DFT results

r²SCAN+U+rVV10 run on Mn4NBr5 [I-4] finished: highest magnetic moment on any atom = 3.90 μ_B, magnetization = 0.00 T, energy of the lowest non-ferromagnetic order relative to the ferromagnetic state = -85 meV per magnetic atom
DFT (r2SCAN) run on FeCoRhGa [F-43m] finished: highest magnetic moment on any atom = 3.20 μ_B, magnetization = 1.16 T, unsigned degree of spin polarisation at EF = 93 %, energy of the lowest non-ferromagnetic order relative to the ferromagnetic state = 205 meV per magnetic atom